Calculated properties

PBEsol+DMFT predicts that Cu substituting for Cr in Nb2CrFe3 (R-3m) (1 in 4) has a largest lasting moment of a d shell in the paramagnet of 0.580 μB and a largest instantaneous moment of a d shell of 1.989 μB. PBEsol+DMFT predicts that a neutral Co vacancy in SrCo2Ga2 (I4/mmm) (25-atom cell) has a largest lasting moment of a d shell in the paramagnet of 0.227 μB and a largest instantaneous moment of a d shell of 1.409 μB. PBEsol+DMFT gives Ti<sub>8</sub>CN (Fm-3m) a largest lasting moment of a d shell in the paramagnet of 0.505 μB, a largest instantaneous moment of a d shell of 1.740 μB and a mass enhancement of the quasiparticles of 1.336. PBEsol+DMFT predicts that Pd<sub>3</sub>Cr (I4/mmm) has a largest lasting moment of a d shell in the paramagnet of 4.080 μB and a largest instantaneous moment of a d shell of 4.211 μB. PBEsol+DMFT gives NiHfP (P-6m2) a largest lasting moment of a d shell in the paramagnet of 0.023 μB, a largest instantaneous moment of a d shell of 0.984 μB and a mass enhancement of the quasiparticles of 1.067. PBEsol+DMFT gives fluorite-type CoSi2 (Fm-3m) a largest lasting moment of a d shell in the paramagnet of 0.074 μB, a largest instantaneous moment of a d shell of 1.273 μB and a mass enhancement of the quasiparticles of 1.108. PBEsol+DMFT gives Al<sub>6</sub>NbTi (Cmme) (under an applied pressure of 8 GPa) a largest lasting moment of a d shell in the paramagnet of 0.138 μB, a largest instantaneous moment of a d shell of 1.710 μB and a mass enhancement of the quasiparticles of 1.117. PBEsol+DMFT predicts that CaVSe3 (Pnma) has a largest lasting moment of a d shell in the paramagnet of 1.158 μB, a largest instantaneous moment of a d shell of 2.066 μB and a mass enhancement of the quasiparticles of 2.142. PBEsol+DMFT gives NiSbTe (P3m1) a largest lasting moment of a d shell in the paramagnet of 0.032 μB, a largest instantaneous moment of a d shell of 0.985 μB and a mass enhancement of the quasiparticles of 1.098. PBEsol+DMFT predicts that a Ge<sub>Ga</sub> center (site 1 of 3) in GaFe (R-3m) (1 in every 13 substituted) has a largest lasting moment of a d shell in the paramagnet of 1.475 μB and a largest instantaneous moment of a d shell of 2.144 μB. PBEsol+DMFT gives a (100)-oriented surface of W<sub>5</sub>V<sub>4</sub> (I4/mmm) (9.2 Å thick) a largest lasting moment of a d shell in the paramagnet of 1.347 μB, a largest instantaneous moment of a d shell of 2.298 μB and a mass enhancement of the quasiparticles of 1.813. PBEsol+DMFT gives FeMnCaSi<sub>2</sub> (I-4m2) a largest lasting moment of a d shell in the paramagnet of 2.285 μB and a largest instantaneous moment of a d shell of 2.793 μB. PBEsol+DMFT predicts that CrCu<sub>2</sub>SiSe<sub>4</sub> (Pmn2<sub>1</sub>) (ε<sub>biax</sub> = +3.6% in the (100) plane) has a largest lasting moment of a d shell in the paramagnet of 4.514 μB and a largest instantaneous moment of a d shell of 4.574 μB. PBEsol+DMFT predicts that Mo6Ni7 (R-3m) (+1% uniaxial strain along [1-100]) has a largest lasting moment of a d shell in the paramagnet of 0.178 μB, a largest instantaneous moment of a d shell of 1.802 μB and a mass enhancement of the quasiparticles of 1.348. PBEsol+DMFT gives Ga<sub>2</sub>HfFeMn (I-4m2) a largest lasting moment of a d shell in the paramagnet of 2.686 μB and a largest instantaneous moment of a d shell of 3.076 μB. PBEsol+DMFT gives ordered Zr<sub>0.5</sub>Ti<sub>0.5</sub>Si<sub>2</sub> (Pmma) a largest lasting moment of a d shell in the paramagnet of 0.073 μB, a largest instantaneous moment of a d shell of 1.630 μB and a mass enhancement of the quasiparticles of 1.057. PBEsol+DMFT gives Ni<sub>2</sub>Fe<sub>2</sub>PdCr (Imm2) (remark: not the ground state) a largest lasting moment of a d shell in the paramagnet of 4.145 μB and a largest instantaneous moment of a d shell of 4.267 μB. PBEsol+DMFT gives ε-FeSi-type NiSi a largest lasting moment of a d shell in the paramagnet of 0.030 μB and a largest instantaneous moment of a d shell of 0.963 μB. PBEsol+DMFT predicts that CuMg<sub>2</sub>As<sub>2</sub>O<sub>8</sub> (P-1) has a largest lasting moment of a d shell in the paramagnet of 0.856 μB and a largest instantaneous moment of a d shell of 0.938 μB. PBEsol+DMFT predicts that H4FeO2Br2 (C2/m) has a largest lasting moment of a d shell in the paramagnet of 3.848 μB and a largest instantaneous moment of a d shell of 3.869 μB. PBEsol+DMFT gives a Pb<sub>Al</sub> center in Al<sub>2</sub>Ir<sub>3</sub>Mn (P4/mmm) (1 in every 8 substituted) a largest lasting moment of a d shell in the paramagnet of 3.919 μB and a largest instantaneous moment of a d shell of 4.025 μB. PBEsol+DMFT predicts that PdSiP<sub>2</sub> (Ima2) (fixed NiSiP<sub>2</sub> cell) has a largest lasting moment of a d shell in the paramagnet of 0.035 μB, a largest instantaneous moment of a d shell of 0.822 μB and a mass enhancement of the quasiparticles of 1.021. PBEsol+DMFT gives GaFe<sub>8</sub> (I4/mmm) a largest lasting moment of a d shell in the paramagnet of 2.048 μB and a largest instantaneous moment of a d shell of 2.486 μB. PBEsol+DMFT gives Mn<sub>4</sub>YBaP<sub>4</sub> (P4/mmm) (under an applied pressure of 3 GPa) a largest lasting moment of a d shell in the paramagnet of 1.741 μB and a largest instantaneous moment of a d shell of 2.489 μB.